First-principles data

Crystal  Space group  Functional  Frequency of the lowest Γ-point optical mode (negative values denote imaginary frequencies) [cm-1]  Isotropically averaged linear thermal expansion coefficient (TEC) at 300 K [10⁻⁶/K]  Thermodynamic Grüneisen parameter γ_th at 300 K  C_p at 300 K [J/(mol K)]  S_298.15 [J/(mol K)]
ZrAuIn  F-43m  PET-OMAD-S (machine-learned potential)  156.3  10.19  1.946  73.32  114.42